Calculations on Ge2Se [No. 63] with optB86b-vdW yield a cell volume of 299.0 Å³ and a number of formula units Z of 4.

With r2SCAN, we obtain for CaIr2Si2 [P4/nmm] a unit cell volume (10 atoms) of 167.3 Å³.

Calculations on KPd2P2 [I4/mmm] with HISS yield a cell volume (10 atoms) of 220.4 Å³ and a volume per atom of 22.04 Å³.

With PBEsol, we obtain for NbTlNa2O4 [No. 121] a volume of the conventional unit cell (16 atoms) of 260.4 Å³.

Calculations on InCu2AlO4 [No. 164] with r2SCAN yield a cell volume V of 94.01 Å³, a number of formula units Z of 1 and a volume per atom of 11.75 Å³.

With r2SCAN, we obtain for ThMnCoSn2 [I4/mmm] a cell volume V of 424.4 Å³, a number of formula units Z of 4 and a volume per atom of 21.22 Å³.

With LDA, we obtain for Al6GaAs7 [No. 119] a unit-cell volume (28 atoms) of 628.4 Å³ and a volume per atom of 22.44 Å³.

Calculations on Ge2Sn [No. 119] with PBE yield a unit cell volume of 334.5 Å³, a number of formula units Z of 4 and a volume per atom of 27.88 Å³.